First-principles data

At the r²SCAN+U with the gap of HSE06, with independent particles level, CuPtO2 (space group Pmna, #53) shows an Im(ñ) of the film at 248 nm of 0.89 and a film n at 248 nm of 2.97.
At the r²SCAN+U with the gap of HSE06, with independent particles level, CoAl2O4 spinel shows an Im(ñ) of the film at 248 nm of 0.00 and a film n at 248 nm of 1.95.